CdBa$_2$Li (Fm-3m) by r²SCAN, harmonic -> first phonon band gap edge ratio from r2SCAN (upper/lower, 1 when there is no gap) 2.69, E$_{ZPE}$ (r2SCAN) 16.9 meV/atom, S$_{vib}$(298 K, r2SCAN) 206.8 J/(mol K), r2SCAN harmonic phonon heat capacity at 298 K 97.2 J/(mol K)
KMgN (P4/nmm), element: K by r²SCAN, harmonic -> first phonon band gap edge ratio from r2SCAN (upper/lower, 1 when there is no gap) 1, E$_{ZPE}$ (r2SCAN) 52.2 meV/atom, S$_{vib}$(298 K, r2SCAN) 72.0 J/(mol K), r2SCAN harmonic phonon heat capacity at 298 K 62.7 J/(mol K), potassium phonon band centre ω$_{av}$ (r2SCAN) 127 1/cm, RMS displacement of K along one axis at 298 K (r2SCAN) 0.140 Å
rhombohedral perovskite NiLaO$_3$ by r²SCAN, harmonic -> first phonon band gap edge ratio from r2SCAN (upper/lower, 1 when there is no gap) 1, E$_{ZPE}$ (r2SCAN) 55.6 meV/atom, S$_{vib}$(298 K, r2SCAN) 109.0 J/(mol K)
Cs2K2CdP2 (R-3m), element: K by r²SCAN+rVV10, harmonic -> first phonon band gap edge ratio from r2SCAN (upper/lower, 1 when there is no gap) 1.13, E$_{ZPE}$ (r2SCAN) 19.8 meV/atom, S$_{vib}$(298 K, r2SCAN) 340.2 J/(mol K), potassium phonon band centre ω$_{av}$ (r2SCAN) 92 1/cm, mean force constant of K (r2SCAN) 22 N/m, RMS displacement of K along one axis at 0 K (r2SCAN) 0.074 Å